At the DFT-r2SCAN level, InFe4Y4 (C2/m, no. 12) shows a magnetic moment of 0.00 μB per atom.